Calculated properties

In₂Ge₂ScGaTe₆ (C2, No. 5) was studied in r2SCAN, where its mass density equals 6.036 g/cc, its mean nearest-neighbour (NN) spacing equals 2.950 Å, its a equals 7.458 Å, its lattice parameter b equals 13.15 Å, its c-axis lattice parameter equals 7.418 Å and its β (conventional cell) equals 108.4 deg.
UNb₃ (P2₁/m, No. 11) was studied in r2SCAN (remark: the magnetic order is undecided), where its site magnetic moment (max.) equals 0.24 μ_B, its μ_0M_s equals 0.03 T, its absolute value of the spin polarization at E_F equals 0.00 % and its energetic preference for ferromagnetism over the lowest-lying alternative ordering equals 1 meV per magnetic atom.